Simulation summary

| compound | symmetry | case | functional | remark | result |
|---|---|---|---|---|---|
| tetragonal SrIn$_5$Al | P4/mmm, No. 123 | - | DFT (r2SCAN) | - | 11 component of the elastic stiffness tensor in Voigt notation 68.7 GPa; 12 component of the elastic stiffness tensor in Voigt notation 25.3 GPa; 13 component of the elastic stiffness tensor in Voigt notation 31.0 GPa; 33 component of the elastic stiffness tensor in Voigt notation 64.9 GPa; 44 component of the elastic stiffness tensor in Voigt notation 18.1 GPa; 66 component of the elastic stiffness tensor in Voigt notation 17.5 GPa |
| tetragonal Ca$_3$HfPd$_4$ | P4/mmm, No. 123 | - | DFT (r2SCAN) | - | bandwidth of hyperbolic dispersion 0.00 eV; average imaginary part of the interband relative permittivity (800–2500 nm) 45 |
| triclinic C$_4$H$_{14}$MoN$_2$S$_4$ | P$\bar{1}$, No. 2 | - | r²SCAN+rVV10 | - | per-atom electron population of the occupied C(2p) states 3.0; C 2p-band center vs. VBM (occupied states) -5.43 eV; per-atom electron population of the occupied S(3p) states 4.6; S 3p-band center vs. VBM (occupied states) -1.45 eV |
| trigonal Rb$_3$KLi$_2$Bi$_2$ | P3m1, No. 156 | - | r²SCAN+rVV10 shifted to the HSE06 gap | - | refractive index in the long-wavelength limit 2.74; electronic dielectric constant 7.52; index of refraction at 589 nm 3.15; Δn (long-wavelength limit) 0.177; birefringence at 589 nm 0.363; absorption threshold for vertical transitions at α = 1 μm⁻¹ 0.77 eV |
| tetragonal InB$_2$N$_2$P | I$\bar{4}$m2, No. 119 | - | PET-OMAD-S (machine-learned potential) | - | frequency of the lowest Γ-point optical mode (negative values denote imaginary frequencies) 159.0 cm^-1 |
| FrRb2HgF6 | P21/c | - | DFT (r2SCAN) | - | magnetic moment per atom 0.00 μB per atom |
| triclinic PdSi$_4$P$_4$ | P1, No. 1 | - | DFT (r2SCAN) | - | interband ε$_2$ at 3 eV 15; interband ε$_2$ at 5 eV 14 |
| tetragonal AgMg$_2$InTe$_4$ (101) | I$\bar{4}$2m, No. 121 | a half layer of Ag termination above Te, from the bulk band edges | r²SCAN+rVV10 | - | VBM depth below vacuum 5.62 eV |
| triclinic C$_8$H$_{10}$F$_3$N$_3$O$_3$ | P$\bar{1}$, No. 2 | - | r²SCAN+rVV10 | - | energy above the convex hull 228 meV per atom; atomisation energy per atom 4.69 eV atom⁻¹; ρ$_{calc}$ 1.65 g/cm^3 |
| perovskite yttrium scandate | - | - | r²SCAN+rVV10 | - | magnetic moment per atom 0.00 μB per atom |
| rhombohedral Sr$_{12}$Ag$_3$Pt | R$\bar{3}$, No. 148 | - | DFT (r2SCAN) | - | density of states N(E) averaged over approximately E$_F$ ± 0.4 eV 0.809 states/eV per atom; mixing energy relative to Sr$_3$Pt and Sr$_3$Ag in the R$\bar{3}$c structure -5.122 meV per atom |
| rhombohedral Ba$_2$CoB$_6$O$_{12}$ | R$\bar{3}$, No. 148 | neutral V$_{Ba}$, Ba-rich | r²SCAN+U | - | variation of the total magnetic moment 2 μ_B |
| LaCrO4 | I41/amd | - | r²SCAN+U | - | electron effective mass along [001] 1.4 m0 |
| monoclinic Er$_4$OsBr$_4$ | C2/c, No. 15 | - | hybrid DFT (HSE06) | 4f levels left out | calculated band-gap energy 1.33 eV |
| rhombohedral Rb$_2$SrCr$_2$O$_8$ (01$\bar{1}$2) | R$\bar{3}$m, No. 166 | O termination above Rb, from the bulk band edges | DFT (r2SCAN) | - | CBM depth below vacuum 3.74 eV |
| triclinic C$_{13}$H$_{14}$BrN$_3$O$_2$ | P$\bar{1}$, No. 2 | - | r²SCAN+rVV10 | - | compression modulus 14 GPa |